Simulation summary

compound, symmetry, functional, result
TlNaRb2F6, No. 225, r2SCAN meta-GGA, linear pressure coefficient of Eg 53.6 meV/GPa; calculated volume deformation potential of the band gap aV -2.27 eV; calculated change in the smallest direct energy gap per unit volumetric strain -2.27 eV; bulk modulus 42.4 GPa
Sr3BaGe2, No. 26, r2SCAN meta-GGA, linear pressure coefficient of Eg -33.6 meV/GPa; calculated volume deformation potential of the band gap aV 0.97 eV; calculated change in the smallest direct energy gap per unit volumetric strain 0.97 eV; bulk modulus 28.8 GPa
CoAgF3, No. 2, r2SCAN+U, "linear pressure coefficient of Eg 6.7 meV/GPa; calculated volume deformation potential of the band gap aV -0.52 eV; calculated change in the smallest direct energy gap per unit volumetric strain 0.92 eV; normalized volume derivative of the magnetic moment, (V/M)(dM/dV) 0.00; bulk modulus 77.7 GPa"
VCrKCl6, No. 163, r2SCAN+U+rVV10, "linear pressure coefficient of Eg 2.6 meV/GPa; calculated volume deformation potential of the band gap aV -0.06 eV; calculated change in the smallest direct energy gap per unit volumetric strain -0.06 eV; normalized volume derivative of the magnetic moment, (V/M)(dM/dV) 0.04; bulk modulus 21.4 GPa"
Zn3LaAs3, No. 194, r2SCAN meta-GGA, linear pressure coefficient of Eg -32.4 meV/GPa; calculated volume deformation potential of the band gap aV 2.22 eV; calculated change in the smallest direct energy gap per unit volumetric strain -2.01 eV; bulk modulus 68.5 GPa
BiBaTe2F, No. 129, r2SCAN+rVV10, linear pressure coefficient of Eg -43.2 meV/GPa; calculated volume deformation potential of the band gap aV 1.83 eV; calculated change in the smallest direct energy gap per unit volumetric strain 1.21 eV; bulk modulus 42.4 GPa
InSiTe3, No. 12, r2SCAN+rVV10, linear pressure coefficient of Eg -85.2 meV/GPa; calculated volume deformation potential of the band gap aV 1.91 eV; calculated change in the smallest direct energy gap per unit volumetric strain 1.47 eV; bulk modulus 22.4 GPa
NiSrTeO6, No. 149, r2SCAN+U, linear pressure coefficient of Eg 13.3 meV/GPa; calculated volume deformation potential of the band gap aV -1.41 eV; calculated change in the smallest direct energy gap per unit volumetric strain -1.52 eV; bulk modulus 105 GPa
NbSbF10, No. 2, r2SCAN+rVV10, linear pressure coefficient of Eg 33.8 meV/GPa; calculated volume deformation potential of the band gap aV -0.51 eV; calculated change in the smallest direct energy gap per unit volumetric strain -0.51 eV; bulk modulus 15.0 GPa
AgNa3S2, No. 72, r2SCAN meta-GGA, linear pressure coefficient of Eg 69.7 meV/GPa; calculated volume deformation potential of the band gap aV -2.22 eV; calculated change in the smallest direct energy gap per unit volumetric strain -1.88 eV; bulk modulus 31.9 GPa
Fe2(SeO4)3, P21/c, r2SCAN+U, "linear pressure coefficient of Eg 11.8 meV/GPa; calculated volume deformation potential of the band gap aV -0.58 eV; normalized volume derivative of the magnetic moment, (V/M)(dM/dV) -0.02; bulk modulus 49.2 GPa"
C13H18N2O, No. 4, r2SCAN+rVV10, linear pressure coefficient of Eg -105 meV/GPa; calculated volume deformation potential of the band gap aV 1.15 eV; calculated change in the smallest direct energy gap per unit volumetric strain 1.15 eV; bulk modulus 10.9 GPa